Calculated properties

Pd₂AgAl (Fm3̄m, no. 225) by r²SCAN => unit cell volume 241.4 Å³, number of atoms in the cell 16, volume per atom 15.09 Å³
La4GeSiN (Cmcm) by r²SCAN => unit cell volume 774.5 Å³, number of atoms in the cell 28, volume per atom 27.66 Å³
calcium zinc oxysulfide (CaZnOS) (P6₃mc, no. 186) by SCAN => unit cell volume (Z = 2) 136.9 Å³
MgSbSe₂Br (C2/m, no. 12) by GGA-PBEsol => unit cell volume (Z = 4) 507.8 Å³, volume per atom 25.39 Å³